Task: estimate the r²SCAN result for PbSnS2 [R-3m, #166].
Answer: volume of the unit cell (hexagonal axes, Z = 3) 305.1 Å³